DFT results

| crystal | symmetry | system | method | remark | result |
|---|---|---|---|---|---|
| monoclinic Co2Pd2Ni5 | C2/m | - | PBEsol+DMFT | - | electronic specific heat coefficient 277.56 mJ/(mol K²) |
| KAcCu2Sb2 | P-3m1 | - | r²SCAN+rVV10 | - | convex hull distance ΔE_hull 27 meV atom⁻¹; E_coh 3.76 eV atom⁻¹; density of states at the Fermi level 0.17 per eV per atom; γ_band 2.40 mJ/(mol K²); calculated density 6.37 g cm⁻³; energy of formation including the spin-orbit interaction -0.662 eV atom⁻¹ |
| cubic TiPdAuGa | F-43m | - | DFT-r2SCAN | - | convex hull distance ΔE_hull 100 meV atom⁻¹; E_coh 4.26 eV atom⁻¹; density of states at the Fermi level 0.52 per eV per atom; γ_band 4.92 mJ/(mol K²); calculated density 11.11 g cm⁻³; energy of formation including the spin-orbit interaction -0.515 eV atom⁻¹ |
| triclinic Cr4SbP7 | P1 | at 5 GPa | PBEsol+DMFT | - | electronic specific heat coefficient 13.22 mJ/(mol K²) |
| monoclinic SrGaSbO5 | C2/c | - | DFT-r2SCAN | - | C_V at 50 K 24.0 J/(mol K); C_V at 100 K 63.2 J/(mol K); C_V at 200 K 120.0 J/(mol K); C_V at 298 K 151.2 J/(mol K); C_V at 600 K 184.0 J/(mol K); C_V at 1000 K 193.6 J/(mol K) |
| rhombohedral VSn2S3Se3 | R3 | - | PBEsol+DMFT | - | electronic specific heat coefficient 9.450 mJ/(mol K²) |
| rhombohedral Ca3RhO6 | R-3 | - | DFT-r2SCAN | - | S_vib at 50 K 8 J/(mol K); S_vib at 100 K 40 J/(mol K); S_vib at 200 K 120 J/(mol K); S_vib at 298 K 192 J/(mol K); S_vib at 600 K 345 J/(mol K); S_vib at 1000 K 467 J/(mol K) |
| Sr2NiI | P21/m | - | PBEsol+DMFT | - | electronic specific heat coefficient 3.764 mJ/(mol K²) |
| hexagonal Ni3GeSe2 | P63/mmc | on the lattice of Ni3GeTe2 | PBEsol+DMFT | - | electronic specific heat coefficient 17.424 mJ/(mol K²) |
| orthorhombic Y2PtSn4 | Amm2 | - | DFT-r2SCAN | - | convex hull distance ΔE_hull 101 meV atom⁻¹; E_coh 4.53 eV atom⁻¹; density of states at the Fermi level 0.29 per eV per atom; γ_band 4.76 mJ/(mol K²); calculated density 8.02 g cm⁻³; energy of formation including the spin-orbit interaction -0.672 eV atom⁻¹ |
| tetragonal Zr2NiAl8 | P4/mmm | - | DFT-r2SCAN | - | convex hull distance ΔE_hull 19 meV atom⁻¹; E_coh 4.58 eV atom⁻¹; density of states at the Fermi level 0.38 per eV per atom; γ_band 9.9 mJ/(mol K²); calculated density 4.20 g cm⁻³ |
| tetragonal Ba4Ag | I4/m | - | DFT-r2SCAN | - | convex hull distance ΔE_hull 14 meV atom⁻¹; E_coh 2.30 eV atom⁻¹; density of states at the Fermi level 0.88 per eV per atom; γ_band 10.35 mJ/(mol K²); calculated density 4.20 g cm⁻³ |
| triclinic AuSbF6 | P-1 | - | a learned potential, harmonic, on a structure that the potential relaxed and DFT didn't | - | upper-to-lower edge frequency ratio of the lowest phonon band gap (machine-learning potential, 1 if no gap) 1.05; ZPE (MLIP) 53.1 meV atom⁻¹; vibrational entropy at 298 K from a machine-learning potential 244.8 J/(mol K) |
| monoclinic Na3FeS3 | P21/c | - | DFT-r2SCAN | - | C_V at 50 K 47.6 J/(mol K); C_V at 100 K 105.0 J/(mol K); C_V at 200 K 148.4 J/(mol K); C_V at 298 K 161.7 J/(mol K); C_V at 600 K 171.5 J/(mol K); C_V at 1000 K 173.6 J/(mol K) |
| orthorhombic Ca2Pd3O5 | Cmmm | at 15 GPa | PBEsol+DMFT | - | electronic specific heat coefficient 4.94 mJ/(mol K²) |
| rhombohedral Cs3CeNp3S8 | R-3m | - | r²SCAN+rVV10 | - | convex hull distance ΔE_hull 4 meV atom⁻¹; E_coh 5.05 eV atom⁻¹; density of states at the Fermi level 0.55 per eV per atom; γ_band 19.5 mJ/(mol K²); calculated density 5.24 g cm⁻³; energy of formation including the spin-orbit interaction -1.940 eV atom⁻¹ |
| hexagonal Hf6ZnIn2 | P-62m | - | DFT-r2SCAN | - | convex hull distance ΔE_hull 40 meV atom⁻¹; E_coh 5.11 eV atom⁻¹; density of states at the Fermi level 0.74 per eV per atom; γ_band 15.75 mJ/(mol K²); calculated density 11.87 g cm⁻³; energy of formation including the spin-orbit interaction -0.177 eV atom⁻¹ |
| a-Al13B13Fe74 | - | - | DFT-r2SCAN | a learned potential made the glass | vibrational entropy S_vib at 300 K 3.05 k_B per atom; zero-point energy 46.6 meV atom⁻¹ |
| CsAmCdPo3 | Cmcm | - | r²SCAN+rVV10 | - | convex hull distance ΔE_hull 0.0 meV atom⁻¹; E_coh 2.96 eV atom⁻¹; density of states at the Fermi level 0.43 per eV per atom; γ_band 6.12 mJ/(mol K²); calculated density 7.73 g cm⁻³; energy of formation including the spin-orbit interaction -0.898 eV atom⁻¹ |
| Y2IrPd | P4/mmm | - | DFT-r2SCAN | - | convex hull distance ΔE_hull 21 meV atom⁻¹; E_coh 5.77 eV atom⁻¹; density of states at the Fermi level 0.43 per eV per atom; γ_band 4.04 mJ/(mol K²); calculated density 9.62 g cm⁻³; energy of formation including the spin-orbit interaction -0.888 eV atom⁻¹ |
| monoclinic Ca2RuSi2 | C2/m | - | r²SCAN, harmonic | - | upper-to-lower edge frequency ratio of the lowest phonon band gap (r2SCAN, 1 if no gap) 1.15; zero-point energy E_ZP from r2SCAN phonons 39.2 meV atom⁻¹; vibrational entropy S_vib at 298 K (r2SCAN) 140.0 J/(mol K) |
| FeSi-type OsSi | P213 | - | DFT-r2SCAN | - | C_V at 50 K 8.2 J/(mol K); C_V at 100 K 21.6 J/(mol K); C_V at 200 K 36.8 J/(mol K); C_V at 298 K 43.0 J/(mol K); C_V at 600 K 48.0 J/(mol K); C_V at 1000 K 49.2 J/(mol K) |
| melt-quenched amorphous Sn0.78In0.17Si0.05O1.915 | - | - | r²SCAN+rVV10 | a learned potential made the glass | vibrational entropy S_vib at 300 K 2.37 k_B per atom; zero-point energy 69.5 meV atom⁻¹ |
| monoclinic LiYb2Fe2N3 | C2/c | - | DFT-r2SCAN | - | convex hull distance ΔE_hull 84 meV atom⁻¹; E_coh 4.53 eV atom⁻¹; density of states at the Fermi level 0.20 per eV per atom; γ_band 3.76 mJ/(mol K²); calculated density 8.19 g cm⁻³; energy of formation including the spin-orbit interaction -0.873 eV atom⁻¹ |
| VNICl3 | P-1 | - | r²SCAN+U+rVV10 | - | S_vib at 50 K 30.0 J/(mol K); S_vib at 100 K 72.0 J/(mol K); S_vib at 200 K 139.8 J/(mol K); S_vib at 298 K 188.4 J/(mol K); S_vib at 600 K 283.8 J/(mol K); S_vib at 1000 K 358.2 J/(mol K) |
| monoclinic Ti3V2N4 | C2/m | - | PBEsol+DMFT | - | electronic specific heat coefficient 5.850 mJ/(mol K²) |
| orthorhombic Cr2Ir | Cmcm | -3% biaxial strain in the (001) plane | PBEsol+DMFT | - | electronic specific heat coefficient 10.023 mJ/(mol K²) |
| CaLa2NiPt8 | R-3m | - | DFT-r2SCAN | - | convex hull distance ΔE_hull 94 meV atom⁻¹; E_coh 5.86 eV atom⁻¹; density of states at the Fermi level 0.55 per eV per atom; γ_band 15.5 mJ/(mol K²); calculated density 14.34 g cm⁻³; energy of formation including the spin-orbit interaction -0.827 eV atom⁻¹ |
| rhombohedral MoAl4 | R-3m | - | PBEsol+DMFT | - | electronic specific heat coefficient 5.575 mJ/(mol K²) |
| monoclinic Rb5KF5 | C2/m | - | r²SCAN+rVV10 | - | convex hull distance ΔE_hull 66 meV atom⁻¹; E_coh 3.46 eV atom⁻¹; density of states at the Fermi level 0.10 per eV per atom; γ_band 2.5 mJ/(mol K²); calculated density 3.48 g cm⁻³ |
| orthorhombic Y4PdGe8 | Pmm2 | - | DFT-r2SCAN | - | convex hull distance ΔE_hull 51 meV atom⁻¹; E_coh 4.66 eV atom⁻¹; density of states at the Fermi level 0.33 per eV per atom; γ_band 10.0 mJ/(mol K²); calculated density 6.40 g cm⁻³ |
| triclinic Mg5Zr | P-1 | - | DFT-r2SCAN | - | convex hull distance ΔE_hull 43 meV atom⁻¹; E_coh 2.34 eV atom⁻¹; density of states at the Fermi level 0.60 per eV per atom; γ_band 8.40 mJ/(mol K²); calculated density 2.64 g cm⁻³ |